| Compound | Space group | Method | Remark | Result |
|---|---|---|---|---|
| GaTiN2 | P2/m | r²SCAN | - | total magnetic moment 0.00 μB per formula unit |
| Ag2PbInCl8 | #10 | r2SCAN+rVV10 | - | total spin moment per formula unit 1.00 μB |
| Ni8Pt | #139 | r²SCAN | - | magnetic moment 6.54 μB/formula unit |
| V2Se5 | #65 | PBE | another spin order may be lower | magnetic moment per formula unit 0.93 μB |
| Mn2TiBr7 | #8 | r²SCAN | the magnetic order is undecided | total magnetic moment 0.00 μB/formula unit |
| Fe3Co3Ni | #107 | r²SCAN | another spin order may be lower | net moment per formula unit 14.45 μB |
| EuTa7O19 | P321 | r²SCAN | the magnetic order is undecided | magnetic moment 6.00 μB per formula unit |
| Na2MnSn2S6 | C2/m | r²SCAN | - | total magnetic moment per formula unit 0.00 μB |
| Gd3Ni2 | #12 | r²SCAN | - | magnetic moment 23.1 μB/formula unit |
| BaCrS2O8 | #148 | WC | another spin order may be lower | total magnetization 4.00 μB per formula unit |
| KRuP | P4/nmm | r2SCAN+rVV10 | - | total spin moment 0.00 μB per formula unit |
| Ca2NdTaO6 | #7 | HSE06 | 4f moments left out | magnetic moment 0.00 μB/formula unit |
| CrPbS2 | #166 | HSE06 | another spin order may be lower | total spin moment 2.96 μB per formula unit |
| Ba3Ge2Te6 | #167 | HSE06 | - | total spin moment per formula unit 0.00 μB |
| HfTa3Te2 | P4mm | r2SCAN+rVV10 | - | magnetic moment 0.00 μB/formula unit |
| Zr2Ga | #140 | HSE06 | - | magnetic moment 0.00 μB per formula unit |